- Bi2SrO4 (C2/m): r2SCAN+D3(BJ) average volume per atom 17.9 Å³/atom